DFT results

At the r2SCAN meta-GGA level, MgAuCuSn intermetallic [F-43m] shows a lowest ω_opt(Γ) (< 0 if imaginary) of 64.81 cm⁻¹.

According to LDA (VWN), HgPbSe2 [P-4m2] (+1% biaxial strain in the (110) plane) (remark: doubtful: the gap is so narrow that the bands may be crossed or inverted) has a calculated energy band gap of 0.05 eV.

According to r2SCAN meta-GGA, Ag2VO2(AsO4) [P-1] has a volume of 13.1 A^3/atom.

At the r2SCAN meta-GGA level, Sr3LaAg4 intermetallic [P4/mmm] shows a mean Bader effective charge Q_B of Sr of 1.29 e, a mean Bader effective charge Q_B of La of 1.34 e and a mean Bader effective charge Q_B of Ag of -1.30 e.

According to r²SCAN+rVV10, Mn5Si3-type Ti5Si3(10-10) on orthorhombic Ca2Si(011) has a shortest distance across the interface of 2.68 Å and an interface dipole of 1.68 eV.

At the r2SCAN meta-GGA level, TiPd3Cu intermetallic [Cmcm] shows an interband ε_2 at 0.5 eV of 61, an interband ε_2 at 0.75 eV of 31, an interband ε_2 at 1 eV of 33, an interband ε_2 at 1.25 eV of 33, an interband ε_2 at 1.5 eV of 35 and an interband ε_2 at 2 eV of 30.

According to MS-B86bl, Sc4SbTe3 [Pmmm] (remark: doubtful: it includes the strain energy of another functional's geometry) has an energy relative to the ordered I4/mmm structure of 2.016 meV per atom.

At the r2SCAN meta-GGA level, Ca3Pd2Zn2P4 [P-3m1] shows a Fermi-level density of states of 0.27 per eV per atom.

At the r²SCAN+rVV10 level, InPuBr5 (indium plutonium bromide) [P-1] shows a formation energy of -1.34 eV atom⁻¹.

According to r2SCAN meta-GGA, a (112)-oriented surface of HfNiPtCu intermetallic [I-4m2] (terminated by HfNiPtCu over HfNiPtCu) has an isotropic part of the surface stress tensor (positive for tension) of 3.1 N/m.

According to r²SCAN+rVV10, Fm-3m Au(100) on P213 RuSi(100) (remark: this method failed a lab check: work of separation) has a work of separation of 2.72 J/m².

According to r2SCAN meta-GGA, a (001)-oriented surface of ScNbCo2Bi2 intermetallic [Pmn2_1] (terminated by a half-occupied layer of Co over Co and NbBi, from the bulk band edges) has a surface ionisation energy of 3.84 eV.